Simulation summary

* Y2AuGe [Amm2]: r2SCAN meta-GGA (remark: metallic, and in good metals electrons carry most of the heat) K/μ 1.76, speed of sound (longitudinal) 4.42 km s⁻¹, transverse wave speed c_T 2.51 km s⁻¹, mean sound velocity v_m 2.79 km s⁻¹, Θ_D 289 K, amorphous limit of the lattice thermal conductivity 0.64 W/(m K)
* DyNiSn [P-62m]: r2SCAN meta-GGA rigidity modulus 59.2 GPa, Young modulus 149 GPa, Poisson ratio 0.26, crystal density 9.58 g/cm^3, K 104 GPa, universal anisotropy index A^U 0.29
* Li3Ag4AuSi4P8 [P2]: r2SCAN meta-GGA atomic volume 18.1 Å³ per atom
* InVO4 [I4_1/a]: G0W0+BSE E_b^exc of the direct-exciton ground state 0.532 eV, BSE refractive index at 589 nm 2.407